Calculations on vacancy-ordered double perovskite Cs2HfBr6 (Fm-3m) with PBE yield a unit cell volume of 1418 Å³ and a number of atoms in the cell of 36.
Calculations on Au2SiS3 (Cmc2_1, orthorhombic) with PBEsol yield a volume of the conventional unit cell of 555.4 Å³ and a number of formula units Z of 4.
With PBE, we obtain for KGd2CrS5 (Cmcm, orthorhombic) a conventional cell volume (36 atoms) of 839.2 Å³ and a volume per atom of 23.31 Å³.
Calculations on LiSi (lithium monosilicide) (I4_1/a, tetragonal) with PBEsol yield a cell volume V of 490.2 Å³ and a number of atoms in the cell of 32.
With r²SCAN+D3(BJ), we obtain for InAl3Te4 (P6_3mc, hexagonal) a unit-cell volume of 517.0 Å³ and a number of formula units Z of 2.
With PBE, we obtain for Mg2CdBiCl3 (P4/mmm, tetragonal) a volume of the conventional unit cell (7 atoms) of 184.0 Å³ and a volume per atom of 26.29 Å³.
Calculations on SrGe (strontium monogermanide) (Cmcm, orthorhombic) with r²SCAN yield a volume of the unit cell (16 atoms) of 461.1 Å³.
With LAK, we obtain for AlSiCN (P3m1, trigonal) a volume of the unit cell of 41.79 Å³ and a number of atoms in the cell of 4.